Calculated properties

1. AgCuF3 (C2/m, monoclinic): DFT-r2SCAN effective electron mass in the c direction 5.3 mₑ, b-axis electron effective mass 5.9 mₑ
2. HfO7Si2Sr (P2_1/c, monoclinic): DFT-r2SCAN m_e* (15° from [101]) 0.47 mₑ, effective electron mass m*_e (∥ [10−1]) 0.49 mₑ, b-axis electron effective mass 0.51 mₑ
3. BKSe4 (C2/c, monoclinic): r2SCAN+rVV10 effective mass m_n* for electrons 19° away from the a axis 0.26 mₑ, effective electron mass at 19° to the ab-plane normal 2.4 mₑ, b-axis electron effective mass 7.5 mₑ
4. Nd4O4Se3 (Amm2): DFT-r2SCAN conduction-band effective mass along a 0.095 mₑ, b-axis electron effective mass 1.8 mₑ, effective electron mass in the c direction 3.6 mₑ
5. KMnNaO2 (Cccm, orthorhombic): r2SCAN+U effective electron mass in the c direction 0.41 mₑ, b-axis electron effective mass 0.42 mₑ, conduction-band effective mass along a 0.44 mₑ
6. GaO7SbY2 (Imma, orthorhombic): DFT-r2SCAN conduction-band effective mass along a 0.38 mₑ, effective electron mass in the c direction 0.41 mₑ, b-axis electron effective mass 0.42 mₑ